Calculated properties

Formula & Symmetry & Functional & Result \\
\hline
δ-SrSiO3 & - & DFT-r2SCAN & Frohlich mass (hole) 5.2 m_e; Frohlich mass (electron) 0.48 m_e \\
monoclinic Ti3PbO7 & P21/m & DFT-r2SCAN & Frohlich mass (hole) 3.7 m_e \\